Simulation summary

FeMn₂₃O₃₂ in #2 was studied in r2SCAN+U, where its volume of the unit cell (Z = 1) equals 632.2 Å³.
Within r²SCAN, AgPS₂ in #148 is found to have a cell volume V (hexagonal axes, 72 atoms) of 1534 Å³.
Within HSE06, Pt₂Co₇Y₃ in #166 (remark: doubtful) is found to have a conventional cell volume (hexagonal axes, 36 atoms) of 596.1 Å³.
Within PBE, CsCl-type HgLa is found to have a conventional cell volume of 60.07 Å³, a number of formula units Z of 1 and a volume per atom of 30.04 Å³.